We ran rVV10 on Li2PdI6 [P-31m] and found that its unit cell volume (Z = 1) is 291.0 Å³.
When tetragonal MgBeC [P4/nmm] is calculated with r2SCAN+rVV10, the unit cell volume is 54.18 Å³, the number of atoms in the cell is 6 and the volume per atom is 9.030 Å³.
When monoclinic BaBiSe3 [C2/m] is calculated with PET-OMat-S (machine-learned potential), the unit cell volume (Z = 4) is 720.0 Å³.
When trigonal Ta2ZrSi2C5 [P3m1] is calculated with HSE06, the unit cell volume (10 atoms) is 129.5 Å³ and the volume per atom is 12.95 Å³.
When monoclinic SrLaZrTaO4N2 [P2_1] is calculated with r2SCAN, the unit cell volume (Z = 2) is 272.2 Å³.
We ran MACE-MPA-0 (machine-learned potential) on pyrochlore Lu2Hf2O7 [Fd-3m] and found that its unit cell volume (Z = 8) is 1118 Å³.
When tetragonal KNaCo2O4 [I-4] is calculated with r2SCAN+U, the unit cell volume (16 atoms) is 221.6 Å³.
We ran PBEsol on T2-Mo5B2Si and found that its unit cell volume is 395.8 Å³ and its number of atoms in the cell is 32.